We ran r²SCAN+U+rVV10 on Ca2CuO2Br2 (P4/mnc, tetragonal) and found that its cell volume V (70 atoms) is 1388 Å³.
When InAl3As4 (P-43m) is calculated with GFN1-xTB (tight binding), the cell volume V (8 atoms) is 180.8 Å³.
When SrCaAg2I6 (R-3, rhombohedral) is calculated with r²SCAN+rVV10, the unit cell volume (hexagonal axes) is 1187 Å³, the number of atoms in the cell is 30 and the volume per atom is 39.58 Å³.
We ran r2SCAN meta-GGA on MnFe2Co (P-6m2) (remark: doubtful) and found that its cell volume is 49.79 Å³ and its number of atoms in the cell is 4.
We ran r²SCAN+rVV10 on WP2Se7 (R-3m, rhombohedral) and found that its unit cell volume (hexagonal axes, Z = 3) is 673.2 Å³ and its volume per atom is 22.44 Å³.
When PdIn (R-3m, rhombohedral) is calculated with PET-OMAD-S (machine-learned potential), the cell volume V (hexagonal axes, 6 atoms) is 102.8 Å³.
When HoNi4Al (Cmmm) is calculated with r2SCAN meta-GGA, the cell volume V is 163.9 Å³ and the number of atoms in the cell is 12.
We ran DFT (PBE) on RuPb2TaO6 (Fm-3m, cubic) and found that its unit cell volume (40 atoms) is 525.1 Å³.
When Rb2AgRuF6 (Fm-3m, cubic) is calculated with r2SCAN meta-GGA, the unit cell volume (Z = 4) is 665.1 Å³.
When Au2CdSnSeTe3 (Cm, monoclinic) is calculated with r2SCAN meta-GGA, the cell volume is 508.2 Å³ and the number of atoms in the cell is 16.
When Cu3NiO6 (P2_1/c, monoclinic) is calculated with r²SCAN+U, the cell volume V is 196.4 Å³, the number of formula units Z is 2 and the volume per atom is 9.820 Å³.
We ran MACE-MPA-0+D3(BJ) (machine-learned potential) on HfTiAs2Br2 (Pm) and found that its unit cell volume is 148.1 Å³ and its number of atoms in the cell is 6.
We ran MACE-MPA-0+D3(BJ) (machine-learned potential) on CsRbMnHgF6 (P4_2/mmc, tetragonal) and found that its volume of the unit cell (Z = 2) is 356.6 Å³ and its volume per atom is 17.83 Å³.
We ran DFT-LDA on In4Te2SeS (P3m1, trigonal) and found that its unit-cell volume is 244.2 Å³ and its number of atoms in the cell is 8.
We ran BEEF-vdW on LaScPt2Zn (I-4m2, tetragonal) and found that its conventional cell volume (10 atoms) is 215.3 Å³.
We ran optB86b-vdW on HgSb4Te7 (P-3m1, trigonal) and found that its volume of the unit cell is 380.3 Å³, its number of formula units Z is 1 and its volume per atom is 31.69 Å³.
We ran DFT (PBEsol) on Sc3RhGaAl2SnGe (Pm, monoclinic) and found that its conventional cell volume (9 atoms) is 161.4 Å³ and its volume per atom is 17.93 Å³.
When RbAuH2S2 (Pm, monoclinic) is calculated with rev-vdW-DF2, the unit cell volume (6 atoms) is 126.9 Å³ and the volume per atom is 21.15 Å³.
When GaRuO3 (P21/c) is calculated with r2SCAN meta-GGA, the cell volume is 816.8 Å³ and the number of formula units Z is 16.
We ran DFT-LDA on PbRu2O6 (P-31m, trigonal) and found that its unit cell volume is 113.7 Å³ and its number of atoms in the cell is 9.
We ran r²SCAN+rVV10 on Rb6(O2)Br4 (R-3c, rhombohedral) and found that its unit-cell volume (hexagonal axes) is 2478 Å³ and its number of atoms in the cell is 72.
When LaSc2RhZn2 (I4mm, tetragonal) is calculated with SG4, the unit-cell volume is 476.4 Å³ and the number of atoms in the cell is 24.
We ran r2SCAN meta-GGA on Ba2CuZnSb2F14 (C2/c, monoclinic) and found that its volume of the unit cell is 1219 Å³ and its number of atoms in the cell is 80.
When In2Al5As4Sb3 (R3m, rhombohedral) is calculated with DFT (PBEsol), the volume of the conventional unit cell (hexagonal axes, Z = 3) is 1135 Å³.